Simulation summary

r²SCAN+rVV10 gives Dy$_2$Ge$_6$O$_2$Se$_7$ in No. 164 a conventional cell volume (17 atoms) of 348.3 Å³. DFT (PBE) gives Lu$_2$InGaO$_6$ in No. 146 a conventional cell volume (hexagonal axes) of 385.6 Å³ and a number of formula units Z of 3. DFT (PBEsol) predicts that Cs$_2$Zn$_2$SnTe$_4$ in No. 12 has a conventional cell volume (Z = 2) of 623.3 Å³. DFT (PBEsol) predicts that HfRuIr$_6$ in No. 123 has a conventional cell volume (8 atoms) of 116.3 Å³. DFT (r2SCAN) predicts that Sr$_3$Zn$_6$Sn$_3$PbGe$_2$ in No. 42 has a conventional cell volume (Z = 4) of 1416 Å³. DFT (PBEsol) predicts that TiMoSi$_2$ in No. 31 has a conventional cell volume (8 atoms) of 113.7 Å³ and a volume per atom of 14.22 Å³. DFT (PBEsol) gives Zr$_3$NbSi$_2$ in No. 63 a conventional cell volume (24 atoms) of 432.5 Å³ and a volume per atom of 18.02 Å³. DFT (PBEsol) gives NaLiV2Se4 in P2/m a conventional cell volume of 153.8 Å³ and a number of formula units Z of 1. HSEsol predicts that Cd$_2$ZnGaSi$_2$As$_5$Se in No. 1 has a conventional cell volume of 277.3 Å³ and a number of atoms in the cell of 12. r²SCAN+U predicts that Mg5VO6 in C2/m has a conventional cell volume (24 atoms) of 227.0 Å³. DFT (PBEsol) gives Sr$_2$In$_3$GaO$_8$ in No. 166 a conventional cell volume (hexagonal axes) of 604.4 Å³ and a number of formula units Z of 3. PET-OMat-S (machine-learned potential) predicts that SmLa in R-3m has a conventional cell volume (hexagonal axes, Z = 3) of 212.7 Å³ and a volume per atom of 35.45 Å³. DFT (PBE) gives Pa$_3$UN$_6$ in No. 146 a conventional cell volume (hexagonal axes, 30 atoms) of 462.0 Å³ and a volume per atom of 15.40 Å³. DFT (LDA) gives BaCrF6 in R-3m a conventional cell volume (hexagonal axes) of 309.1 Å³ and a number of atoms in the cell of 24. PET-MAD-S 1.6 (machine-learned potential) predicts that CdIn$_2$Se$_4$ in No. 121 has a conventional cell volume (Z = 2) of 407.2 Å³ and a volume per atom of 29.09 Å³. PBE+D3(BJ) predicts that GaAlTe2 in P3m1 has a conventional cell volume of 482.2 Å³, a number of formula units Z of 4 and a volume per atom of 30.14 Å³.